AgAlGe2O6 (space group C2/c), Sr on Ag's site, in equilibrium with the phases into which the crystal would decompose by r²SCAN with HSE06 band edges -> formation energy (E_F = E_g/2) 0.68 eV
CaYCuTeSe2 (space group Cmcm, No. 63), vacant copper site, at the allowed chemical potentials that minimize its formation energy by r²SCAN+rVV10 with HSE06 band edges -> formation energy (E_F = E_g/2) 0.21 eV
Ba3AlGe3 (space group Imm2, No. 44) by r²SCAN (remark: metallic, and in good metals electrons carry most of the heat) -> B/G 1.54, longitudinal sound velocity 3.71 km s⁻¹, shear wave velocity 2.19 km s⁻¹, average sound velocity 2.43 km s⁻¹, Debye temperature θ_D 230 K, minimum lattice thermal conductivity 0.45 W/mK
BaCa2As2 (space group P-3m1) by r²SCAN and r²SCAN+rVV10 -> ε_s 14
CsCeZnTe3 (space group Cmcm, No. 63) by r²SCAN+rVV10 -> net magnetic moment μ 0.0 Bohr magnetons per atom
Ba3BeZr6Cl18 (space group R-3c) by r²SCAN+rVV10 -> magnitude of e²qQ/h at the Zr site 47.2 MHz, highest-frequency Zr NQR line 14.1 MHz
Al3Ga2Sb2As3 (space group Cm, No. 8), (001) in-plane biaxial strain of +1%, no out-of-plane cell relaxation by GGA-PBEsol -> softest optical mode frequency at q = 0 (negative if unstable) 51.66 cm-1
YSc3Zr2N6 (space group C2/m, No. 12) by r²SCAN -> DOS at the Fermi level 0.20 per eV per atom
AuAsS (space group Pca21), O on S's site, in the growth that favours it most by r²SCAN+rVV10 with HSE06 band edges -> formation energy (E_F = E_g/2) 1.23 eV
Hg4S3Te (space group R3m, No. 160) by Stillinger-Weber (force field) (remark: without LO-TO splitting) -> ω_max(Γ) 342 cm-1
Ti5Rh4Cu (space group P4/mmm, No. 123) by r²SCAN -> formation energy per atom -0.6 eV atom⁻¹
P4/nmm LaCuOSe (102) with a P4/mmm MnPt (001) overlayer by r²SCAN+rVV10 with HSE06 band edges (remark: this method failed a lab check: a barrier's change between two metals on one substrate) -> n-type SBH 1.92 eV, p-type SBH 0.70 eV